First-principles data

[SCAN] hexagonal Mo₂ZnC in P6̄m2: volume of the unit cell (4 atoms) = 51.58 Å³, volume per atom = 12.89 Å³
[DFT (PBEsol)] orthorhombic WCr in Imma: cell volume = 108.2 Å³, number of atoms in the cell = 8
[DFT (PBE)] tetragonal RuNi in P4/mmm: unit-cell volume (2 atoms) = 24.91 Å³, volume per atom = 12.46 Å³
[PET-OMat-S (machine-learned potential)] hexagonal IrB₃ in P6̄m2: unit-cell volume (Z = 1) = 34.30 Å³, volume per atom = 8.575 Å³
[r2SCAN meta-GGA] hexagonal Zr₂MnAl₃ in P6₃/mmc: unit cell volume (Z = 2) = 210.1 Å³, volume per atom = 17.51 Å³
[r2SCAN meta-GGA] tetragonal BAl₄P₄As in I4̄: conventional cell volume = 376.6 Å³, number of formula units Z = 2, volume per atom = 18.83 Å³
[PET-OMat-S (machine-learned potential)] HfNb3Sn2 in Amm2: cell volume V = 239.5 Å³, number of formula units Z = 2
[DFT (PBEsol)] monoclinic MgCdZnTeSe₂ in C2: cell volume V (24 atoms) = 657.1 Å³, volume per atom = 27.38 Å³
[PET-MAD-S 1.6 (machine-learned potential)] rhombohedral BaLiCuSi in R3m: unit-cell volume (hexagonal axes) = 266.7 Å³, number of formula units Z = 3
[r2SCAN meta-GGA] cubic FePd₃H in Pm3̄m: volume of the conventional unit cell (Z = 1) = 60.70 Å³, volume per atom = 12.14 Å³
[DFT (PBEsol)] tetragonal ScIrRhAl in I4̄m2: cell volume (Z = 2) = 117.1 Å³
[r2SCAN meta-GGA] trigonal LaCuTeSe in P3m1: unit cell volume = 113.1 Å³, number of formula units Z = 1, volume per atom = 28.28 Å³
[DFT (PBEsol)] ZrSiO4 in R-3m: unit cell volume (hexagonal axes) = 168.3 Å³, number of formula units Z = 3
[r2SCAN meta-GGA] orthorhombic BaSbO₂Cl in Cmcm: unit cell volume = 421.4 Å³, number of formula units Z = 4
[r2SCAN+rVV10] orthorhombic Li₂MgSiTe₂Se₂ in Pmn2₁: unit cell volume = 422.6 Å³, number of formula units Z = 2
[r2SCAN meta-GGA] rock-salt GaP in Fm-3m: conventional cell volume = 134.0 Å³, number of formula units Z = 4, volume per atom = 16.74 Å³